{"formula": "Co2PdSiO4", "sg": "Fmm2, no. 42", "xc": "MACE-MPA-0 (machine-learned potential)", "unit cell volume [Å³]": 391.8, "number of atoms in the cell": 32, "volume per atom [Å³]": 12.24}
{"formula": "InAlSb2", "sg": "P-4m2", "xc": "GGA-PBEsol", "unit cell volume (4 atoms) [Å³]": 126.5, "volume per atom [Å³]": 31.64}